Calculated properties

r²SCAN+rVV10 run on Tl₂HgNpI₆ [R3, rhombohedral] finished: electron density-of-states effective mass = 11 mₑ, 300 K effective density of conduction-band states NC = 8.9e+20 per cm³, energy distance to the next-lowest conduction band with the same spin orientation = 0.01 eV, E_CBM(opposite spin) − E_CBM = 0.78 eV, effective mass (holes) = 1.7 mₑ, valence band DOS mass = 0.88 mₑ